Computed values

cubic Ba1 Bi3 (Pm-3m, cubic) / PBEsol / conventional cell volume (Z = 1): 129.8 Å³
trigonal Na2 O3 Te1 (P-3, trigonal) / HSE06 / unit cell volume (Z = 2): 184.9 Å³
tetragonal Ir2 Ni3 P3 (I4/mmm, tetragonal) / r2SCAN / unit cell volume (Z = 4): 445.4 Å³
HfWMo2N4 (C2/m) / SevenNet-l3i5 (machine-learned potential) / unit cell volume: 171.0 Å³ / number of formula units Z: 2
monoclinic Co2 Gd1 Ni4 Si4 (C2/m, monoclinic) / r2SCAN / unit cell volume: 268.8 Å³ / number of formula units Z: 2 / volume per atom: 12.22 Å³
orthorhombic Ge1 Ir2 Y6 (Immm, orthorhombic) / r2SCAN / unit-cell volume: 920.2 Å³ / number of atoms in the cell: 36
Sr2ScNbO6 (C2/c) / SevenNet-l3i5+D3(BJ) (machine-learned potential) / unit-cell volume: 531.4 Å³ / number of formula units Z: 4
hexagonal Pb2 W1 (P6₂22, hexagonal) / PBE / conventional cell volume: 205.2 Å³ / number of atoms in the cell: 9
Al8P4As3Sb (P3m1) / PET-MAD-S 1.6+D3(BJ) (machine-learned potential) / unit cell volume: 354.1 Å³ / number of atoms in the cell: 16
NbNiGe (P4/nmm) / PBEsol / conventional cell volume (Z = 2): 84.20 Å³ / volume per atom: 14.03 Å³
chalcopyrite AgGaS₂ / HSEsol / cell volume V (Z = 4): 335.2 Å³
tetragonal Au4 Pt1 (I4/m, tetragonal) / LDA / unit cell volume (Z = 2): 162.5 Å³ / volume per atom: 16.25 Å³
monoclinic Fe2 Ni2 Pd2 Pt1 (C2/m, monoclinic) / PBEsol / cell volume V (Z = 2): 178.2 Å³ / volume per atom: 12.73 Å³
2H-AgGaO2 (P63/mmc) / PET-OMAD-S (machine-learned potential) / unit cell volume: 95.44 Å³ / number of atoms in the cell: 8
rhombohedral Na4 Np3 Pu1 Te8 (R-3m, rhombohedral) / r2SCAN+rVV10 / unit cell volume (hexagonal axes, Z = 3): 1565 Å³
orthorhombic Mo2 Re1 S8 Sn1 (Amm2, orthorhombic) / r2SCAN+D3(BJ) / volume of the conventional unit cell (48 atoms): 915.6 Å³